Calculated properties

Q: What does r2SCAN+U give for monoclinic Sr₂GaWO₆ [#14]?
A: The absolute value of the nuclear quadrupole coupling constant of gallium is 19.1 MHz, the highest ν_NQR(Ga) is 9.74 MHz, the EFG V_zz (W) is 8.69 ×10²¹ V/m² and the (V_xx − V_yy)/V_zz at the W site is 0.15.

Q: What does r2SCAN give for triclinic GdMoO₄Br [#2] (remark: without LO-TO splitting)?
A: The highest-frequency Γ mode without LO–TO splitting is 957 cm-1.

Task: estimate the r2SCAN+rVV10 result for P-3m1 MgI2(0001) on P21 Te2O5(001).
Answer: ideal work of separation (W_sep) 0.184 J/m2, shortest film–substrate distance 3.29 Å and potential step due to the interface dipole -0.202 eV

Task: estimate the MACE-MPA-0+D3(BJ) (machine-learned potential) result for stannite-type Cu₂CdGeTe₄ (at 1.5 GPa) (remark: without LO-TO splitting).
Answer: highest-frequency Γ mode without LO–TO splitting 224 cm-1

Task: estimate the r2SCAN result for cubic CuNbF₆ [#225].
Answer: hull distance 46 meV/atom, cohesive energy of the solid 4.75 eV atom⁻¹ and density 3.34 g/cm3

Task: estimate the r2SCAN result for monoclinic K₃BaAc₂O₆ [#12].
Answer: N_5d(E_F) of Ba in states/(eV·Ba atom) 0.079, N_6d(E_F) of Ac in states/(eV·Ac atom) 0.056, N_5f(E_F) of Ac in states/(eV·Ac atom) 0.12 and N_2p(E_F) of O in states/(eV·O atom) 0.96

Q: What does r2SCAN give for rhombohedral AuInO₂ [#166]?
A: The square root of the c-axis mean-square displacement (MSD) of Au at 298 K is 0.082 Å, the u_rms,⊥c(Au, 298 K) is 0.103 Å, the square root of the c-axis mean-square displacement (MSD) of In at 298 K is 0.104 Å, the u_rms,⊥c(In, 298 K) is 0.068 Å, the square root of the c-axis mean-square displacement (MSD) of O at 298 K is 0.086 Å and the u_rms,⊥c(O, 298 K) is 0.086 Å.

Q: What does HSE06 give for tetragonal La₂PoO₂ [#139]?
A: The calculated E_g is 2.31 eV.